DFT results

formula	space group	functional	result
GaZn₂Ca	R3̄m	PET-OMAD-S (machine-learned potential)	bulk modulus B0 49 GPa
Hf2TiIn	P4/mmm	DFT (r2SCAN)	mean net atomic charge of Hf from Bader analysis 0.39 e; mean net atomic charge of Ti from Bader analysis 0.61 e; mean net atomic charge of In from Bader analysis -1.39 e
Nd₄Si₂O₇Se₃	I4₁/amd	DFT (r2SCAN)	isochoric specific heat capacity (298 K) 0.317 kJ/(kg K)
discandium carbide	P6₃/mmc	MS-B86bl	density of states within about 0.2 eV of the Fermi energy 0.609 states/eV per atom; relative energy vs. the R3̄m polymorph 59.06 meV/atom